Calculated properties

Formula; Symmetry; System; Method; Remark; Result
Cs2VMnF6; Fm-3m; -; DFT (PBEsol); -; softest optical mode frequency at q = 0 (negative if unstable) 82.54 cm^-1
RbCa(CO3)F; P-62m; -; DFT (r2SCAN); -; "root mean square atomic displacement (Rb, ∥ c, 298 K) 0.120 Å; u_rms,⊥c(Rb, 298 K) 0.138 Å; root mean square atomic displacement (Ca, ∥ c, 298 K) 0.088 Å; u_rms,⊥c(Ca, 298 K) 0.091 Å; root mean square atomic displacement (C, ∥ c, 298 K) 0.127 Å; u_rms,⊥c(C, 298 K) 0.089 Å"
Pb₄SSeTe₂; #160; -; MACE-MPA-0 (machine-learned potential); without LO-TO splitting; maximum zone-center phonon frequency (no LO-TO splitting) 238 cm^-1
Rb₂ZrBr₈; #12; -; r2SCAN+rVV10; -; "mh* (DOS) 3.3 m_0; effective density of states in the valence band at room temperature 1.5e+20 per cm³; energy spacing of the two uppermost valence bands 0.34 eV"
ZnInAlO₄(110) slab; #63; terminated by ZnAl over O, from the bulk band edges; DFT (r2SCAN); -; CBM depth below vacuum 4.07 eV
CaSe (100) (Fm3̄m)/CaPtF₆ (112̄0) (R3̄) interface; -; -; r2SCAN+rVV10 with HSE06 band edges; -; "valence band discontinuity ΔEv (positive if higher in CaSe) 2.41 eV; conduction band discontinuity ΔEc (positive if higher in CaSe) 0.61 eV"
Ti₃Zn₂N; #213; -; DFT (r2SCAN); -; net magnetization 0.38 μ_B/atom
TaW2; I4/mmm; -; DFT (r2SCAN); -; "ratio of absorption cross-section to particle volume for a small sphere suspended in water at wavelengths of 400 to 700 nm 12 μm²/μm³; ratio of absorption cross-section to particle volume for a small sphere suspended in water at wavelengths of 700 to 1350 nm 4.4 μm²/μm³"
LaAm₂N₃; #12; -; hybrid DFT (HSE06); -; calculated band gap in one spin channel 1.46 eV
Mg₂Sn₂GeO₈; #12; -; MACE-MPA-0 (machine-learned potential); -; ΔHf -2.05 eV per atom
Tl5AuCl4; I4/m; -; r2SCAN+rVV10; -; "closest Tl–Au contact distance 2.98 Å; closest Tl–Cl contact distance 3.10 Å"
Hf₂MnGe₂; #12; -; DFT (r2SCAN); -; largest spin magnetic moment in an atom-centered sphere 3.00 μ_B
Cs2NaPuF6; Fm-3m; -; DFT (r2SCAN); -; volume 19.4 Å^3/atom
WTiSi₂; #11; -; DFT (r2SCAN); -; electrical resistivity at 300 K 93.7 μΩ·cm
Hf₂CoRu₅B₂; #127; -; DFT (r2SCAN); -; "ρλ figure of merit along the worst transport axis 27.1 ×10⁻¹⁶ Ω m²; transport spin polarisation 33 %"
Ta₄NbSn; #12; -; DFT (r2SCAN); -; "average net Bader charge per Ta atom 0.14 e; average net Bader charge per Nb atom 0.26 e; average net Bader charge per Sn atom -0.82 e"